Simulation summary

Ir2ZrSn (P63/mmc)
functional: r²SCAN
ε$_2$^inter(0.5 eV): 36
ε$_2$^inter(0.75 eV): 40
ε$_2$^inter(1 eV): 20
ε$_2$^inter(1.25 eV): 15
ε$_2$^inter(1.5 eV): 19
ε$_2$^inter(2 eV): 18

HfCoNi2 (P4/mmm)
functional: r²SCAN
ε$_2$^inter(0.5 eV): 21
ε$_2$^inter(0.75 eV): 22
ε$_2$^inter(1 eV): 23
ε$_2$^inter(1.25 eV): 22
ε$_2$^inter(1.5 eV): 22
ε$_2$^inter(2 eV): 39

rhodium iridium germanide Rh$_3$IrGe$_4$ (Pm, no. 6)
functional: r²SCAN
ε$_2$^inter(0.5 eV): 16
ε$_2$^inter(0.75 eV): 10
ε$_2$^inter(1 eV): 9.4
ε$_2$^inter(1.25 eV): 9.9
ε$_2$^inter(1.5 eV): 11
ε$_2$^inter(2 eV): 18

intermetallic Ba$_2$GaBi$_3$ (Pmm2, no. 25)
functional: r2SCAN+rVV10
ε$_2$^inter(3 eV): 12
ε$_2$^inter(5 eV): 7.0

intermetallic Ag$_2$Au$_4$Ga (Cmmm, no. 65)
functional: r²SCAN
ε$_2$^inter(0.5 eV): 80
ε$_2$^inter(0.75 eV): 76
ε$_2$^inter(1 eV): 54
ε$_2$^inter(1.25 eV): 28
ε$_2$^inter(1.5 eV): 15
ε$_2$^inter(2 eV): 10

lanthanum yttrium antimonide LaYSb (P4/nmm, no. 129)
functional: r2SCAN+rVV10
ε$_2$^inter(3 eV): 11
ε$_2$^inter(5 eV): 6.2

Rh2SnBi (P-6m2)
functional: r²SCAN
ε$_2$^inter(3 eV): 9.9
ε$_2$^inter(5 eV): 9.4

Zn2Al3 (C2/m)
functional: r²SCAN
ε$_2$^inter(3 eV): 6.8
ε$_2$^inter(5 eV): 1.4

intermetallic Ca$_2$Zn$_{15}$Al$_2$ (R$\bar{3}$m, no. 166)
functional: r²SCAN
ε$_2$^inter(0.5 eV): 127
ε$_2$^inter(0.75 eV): 75
ε$_2$^inter(1 eV): 49
ε$_2$^inter(1.25 eV): 44
ε$_2$^inter(1.5 eV): 41
ε$_2$^inter(2 eV): 41

intermetallic SrNiCu$_3$ (Cmcm, no. 63)
functional: r²SCAN
ε$_2$^inter(3 eV): 9.4
ε$_2$^inter(5 eV): 4.7

magnesium rhodium iridium boride MgRh$_2$IrB (P4/mmm, no. 123)
functional: r²SCAN
ε$_2$^inter(3 eV): 15
ε$_2$^inter(5 eV): 6.3

intermetallic Zr$_4$Nb$_3$ (P2$_1$/m, no. 11)
functional: r²SCAN
ε$_2$^inter(3 eV): 16
ε$_2$^inter(5 eV): 12